[r2SCAN meta-GGA] La2Ag4Al5 [Fmmm, #69]: width of hyperbolic range = 0.00 eV, mean interband ε2 from 800 to 2500 nm = 37
[DFT-LDA] PdAu2Zn [I-4m2], on the lattice of NiAu2Zn: theoretical band gap = 0.00 eV
[BEEF-vdW] Sr2AlNbO6 [Fm-3m], +1.5% biaxial strain in the (111) plane (remark: doubtful: the result may have an error that comes from the set-up or the analysis): mean electron effective mass = 0.98 electron masses
[r²SCAN+rVV10] HfSnS3 [Pnma], at 300 K: frequency below which heat is carried in 100 nm grains (50%) = 60 cm-1, frequency below which heat is carried in 100 nm grains (90%) = 123 cm-1
[r²SCAN shifted to the HSE06 gap] AgZn2AlS4 [I-42m, #121]: onset of direct absorption at 1 per μm = 3.21 eV, theoretical onset above band gap = 0.11 eV, onset of direct absorption at 10 per μm = 4.42 eV, direct absorption at 589 nm = 0.00 per μm, efficiency of an ideal solar cell 0.5 μm thick by direct absorption = 2.8 %
[r²SCAN shifted to the HSE06 gap] wurtzite boron arsenide: theoretical onset above band gap = 1.79 eV, onset of direct absorption at 10 per μm = 4.16 eV, direct absorption at 589 nm = 0.00 per μm, efficiency of an ideal solar cell 0.5 μm thick by direct absorption = 0.5 %
[GGA-PBEsol] HgZnSeTe [R3m]: formation energy = -0.29 eV per atom
[r2SCAN meta-GGA] AgRu(SO4)2 [C2/m, #12]: nearest neighbours (S–O) = 1.44 Å, nearest neighbours (Ru–O) = 2.04 Å, nearest neighbours (Ag–O) = 2.42 Å
[r2SCAN meta-GGA] CaNi12B6 [R-3m, #166]: resistivity times mean free path along worst axis = 14.6 ×10⁻¹⁶ Ω m²
[r2SCAN meta-GGA] La4Rh [Pm, #6]: nearest neighbours (La–Rh) = 2.83 Å
[r²SCAN+rVV10 shifted to the HSE06 gap] Rb3TbY2S6 [C2/m, #12] (remark: 4f levels left out): onset of direct absorption at 1 per μm = 3.90 eV, theoretical onset above band gap = 0.67 eV, onset of direct absorption at 10 per μm = 3.96 eV, direct absorption at 589 nm = 0.00 per μm, efficiency of an ideal solar cell 0.5 μm thick by direct absorption = 0.1 %
[r²SCAN+rVV10 with HSE06 band edges] Imm2 SrSi6N8(110) on P42/mnm TiO2(100), fit 2: valence offset (film less substrate) = 1.14 eV, conduction offset (film less substrate) = 2.21 eV